Computed values

- Eu(OH)At (space group Pnma, no. 62): r²SCAN electron effective mass m$_e$* along the b direction 0.21 m_0, electron effective mass along the a axis 0.27 m_0, electron effective mass along the c axis 0.29 m_0
- Ba$_4$YFe$_3$O$_{12}$ (space group P$\bar{1}$, no. 2): r²SCAN+U electron effective mass along the a axis 0.85 m_0, electron effective mass along the c axis 3.6 m_0
- LaAl3(BO3)4 (space group R32): r²SCAN effective mass of electrons in the (001) plane 8.1 m_0, electron effective mass along the c axis 14 m_0
- CsNaTiSe$_3$ (space group Cmcm, no. 63): r²SCAN+rVV10 electron effective mass along the c axis 0.43 m_0, electron effective mass along the a axis 1.0 m_0, electron effective mass m$_e$* along the b direction 11 m_0
- ordered LiI$_{0.5}$Br$_{0.5}$ (space group P3m1, no. 156): r²SCAN+rVV10 effective mass of electrons in the (001) plane 0.43 m_0, electron effective mass along the c axis 0.37 m_0
- ordered Cs$_{0.5}$Rb$_{1.5}$AgBi (space group Pm, no. 6): r²SCAN+rVV10 electron effective mass along an axis tilted 4 degrees from [101] 0.21 m_0, electron effective mass m$_e$* along the b direction 0.22 m_0, electron effective mass along [10$\bar{1}$] 0.27 m_0
- Li$_3$BaCrN$_3$ (space group R$\bar{3}$, no. 148): r²SCAN effective mass of electrons in the (001) plane 4.2 m_0, electron effective mass along the c axis 5.7 m_0
- CH$_6$O$_8$P$_2$Pu (space group P2$_1$/c, no. 14): r²SCAN+rVV10 electron effective mass at 10° from the c axis 28 m_0
- Cs$_2$Li$_2$ZnF$_6$ (space group R$\bar{3}$m, no. 166): r²SCAN effective mass of electrons in the (001) plane 0.55 m_0, electron effective mass along the c axis 0.51 m_0
- C12H12N2O5 (space group P-1): r²SCAN+rVV10 electron effective mass along the a axis 3.2 m_0, electron effective mass along an axis tilted 10 degrees from [01$\bar{1}$] 21 m_0, electron effective mass along an axis tilted 17 degrees from [1$\bar{1}$$\bar{1}$] 35 m_0
- PtC$_4$N$_2$H$_{16}$Cl$_6$ (space group Immm, no. 71): r²SCAN+rVV10 electron effective mass along the a axis 0.83 m_0, electron effective mass m$_e$* along the b direction 9.5 m_0, electron effective mass along the c axis 12 m_0
- K2PtAs2 (space group Cmcm): r²SCAN+rVV10 electron effective mass along the a axis 0.26 m_0, electron effective mass along the c axis 2.5 m_0, electron effective mass m$_e$* along the b direction 7.5 m_0
- Na4BaBi2 (space group R-3m): r²SCAN+rVV10 effective mass of electrons in the (001) plane 0.090 m_0, electron effective mass along the c axis 0.076 m_0
- Ba6N3ClF2 (space group P-3m1): r²SCAN+rVV10 effective mass of electrons in the (001) plane 0.58 m_0, electron effective mass along the c axis 0.84 m_0
- CaSbF$_5$ (space group C2/c, no. 15): r²SCAN electron effective mass along the c axis 1.6 m_0, electron effective mass m$_e$* along the b direction 2.3 m_0
- LaTi(PO$_4$)$_2$ (space group C2, no. 5): r²SCAN+U electron effective mass at 8° from the normal to the bc plane 13 m_0, electron effective mass m$_e$* along the b direction 30 m_0, electron effective mass at 8° from the c axis 42 m_0
- WICl$_3$ (space group C2/c, no. 15): r²SCAN+U+rVV10 electron effective mass along the a axis 4.5 m_0, electron effective mass m$_e$* along the b direction 5.4 m_0
- BaAg$_2$SiSe$_4$ (space group I222, no. 23): r²SCAN+rVV10 electron effective mass along the a axis 0.16 m_0, electron effective mass m$_e$* along the b direction 0.24 m_0, electron effective mass along the c axis 0.38 m_0
- Sr2(PO4)I (space group P21/c): r²SCAN electron effective mass m$_e$* along the b direction 0.35 m_0, electron effective mass along the c axis 0.37 m_0, effective electron mass along a* 0.61 m_0
- Na$_2$WO$_2$F$_4$ (space group Pbcn, no. 60): r²SCAN electron effective mass along the c axis 6.8 m_0, electron effective mass along the a axis 8.9 m_0
- Ag$_2$GeTe$_3$ (space group Cc, no. 9): r²SCAN+rVV10 electron effective mass at 9° from the c axis 0.063 m_0, conduction-band effective mass normal to that direction 0.12 m_0
- NiGeTeO$_6$ (space group P$\bar{3}$1c, no. 163): r²SCAN+U effective mass of electrons in the (001) plane 0.32 m_0, electron effective mass along the c axis 0.42 m_0
- IrSb$_3$S$_6$ (space group P2$_1$/m, no. 11): r²SCAN+rVV10 electron effective mass m$_e$* along the b direction 0.53 m_0, m$_e$* (5° from [100]) 0.63 m_0, electron effective mass at 5° from the normal to the ab plane 1.2 m_0
- Ca$_5$PaN$_5$ (space group C2/m, no. 12): r²SCAN electron effective mass along an axis tilted 15 degrees from [101] 0.45 m_0, electron effective mass along an axis tilted 13 degrees from [10$\bar{1}$] 0.46 m_0, electron effective mass m$_e$* along the b direction 0.60 m_0
- PbMg2Cl6 (space group P-31m): r²SCAN+rVV10 effective mass of electrons in the (001) plane 1.6 m_0, electron effective mass along the c axis 0.73 m_0
- BiNbO4 (space group C2): r²SCAN electron effective mass along the a axis 0.80 m_0, electron effective mass m$_e$* along the b direction 1.4 m_0, electron effective mass perpendicular to the ab plane 8.4 m_0
- Ag$_3$TeS$_3$Cl (space group R3m, no. 160): r²SCAN+rVV10 effective mass of electrons in the (001) plane 0.34 m_0, electron effective mass along the c axis 0.56 m_0
- KMo$_2$O$_6$F (space group C2/c, no. 15): r²SCAN electron effective mass at 4° from the c axis 2.4 m_0, electron effective mass m$_e$* along the b direction 3.1 m_0, electron effective mass at 4° from the normal to the bc plane 37 m_0
- RbSrInBr$_6$ (space group P$\bar{3}$1c, no. 163): r²SCAN+rVV10 effective mass of electrons in the (001) plane 0.86 m_0, electron effective mass along the c axis 1.1 m_0
- MnTiMoO6 (space group P42nm): r²SCAN+U effective mass of electrons in the (001) plane 1.7 m_0, electron effective mass along the c axis 0.84 m_0
- TlCdSeCl (space group P3m1, no. 156): r²SCAN+rVV10 effective mass of electrons in the (001) plane 0.20 m_0, electron effective mass along the c axis 0.46 m_0
- KMoP$_2$O$_7$ (space group P2$_1$/c, no. 14): r²SCAN+U electron effective mass m$_e$* along the b direction 21 m_0, electron effective mass at 3° from the normal to the bc plane 21 m_0, electron effective mass at 3° from the c axis 39 m_0